First-principles data

Formula & Space group & Functional & Absorption of a small sphere in water (400 to 700 nm) [μm²/μm³] & Absorption of a small sphere in water (700 to 1350 nm) [μm²/μm³] \\
\hline
Mg2AuBi & P4/mmm & r2SCAN & 16 & 1.9 \\
Rh2Ir7Pt & P-1 & r2SCAN & 6.9 & 1.7 \\
CaScMgIn & F-43m & r2SCAN & 19 & 6.2 \\
Ba3Rh2Zn4 & C2/m & r2SCAN & 20 & 6.8 \\
RhPt6Cu & P4/mmm & r2SCAN & 11 & 2.0 \\
La3AgZn2 & P4/mmm & r2SCAN & 22 & 5.2 \\
La4AgGa3 & P4/mmm & r2SCAN & 18 & 4.2 \\
Sc5Al2Sb & I4/mcm & r2SCAN & 21 & 5.6 \\
FeRuRhGe & F-43m & r2SCAN & 9.1 & 3.5 \\
Mg5AgIn6 & Immm & r2SCAN & 5.6 & 2.9 \\
Sc5GeBi4 & I4/m & r²SCAN+rVV10 & 13 & 6.8 \\
Cu2GeSiTe4 & Fmm2 & r²SCAN+rVV10 & 8.3 & 3.1 \\
La2AuZn4Al3 & P-4m2 & r2SCAN & 17 & 5.9 \\
LaZn4Si3 & P4/mmm & r2SCAN & 12 & 2.7 \\
ordered Nb3In0.5Ga0.5 & R-3 & r2SCAN & 11 & 4.5 \\
YMg11Zn & C2/m & r2SCAN & 8.8 & 2.6 \\
Y3ZrP4 & Cmmm & r2SCAN & 12 & 9.5 \\
Sc4NiB14 & P4/mnc & r2SCAN & 17 & 7.3 \\
Ca3In2Sn3 & Cmcm & r2SCAN & 13 & 4.7 \\
BaPt3P3 & Pm-3n & r2SCAN & 29 & 6.7 \\
Ca2PdBi2 & C2/m & r²SCAN+rVV10 & 18 & 8.6 \\
LiCa2Pt4Si3 & P-4m2 & r2SCAN & 26 & 6.3 \\
IrAuZn2 & P4/mmm & r2SCAN & 21 & 5.2 \\
Zr3IrAl3 & Cmcm & r2SCAN & 16 & 5.4 \\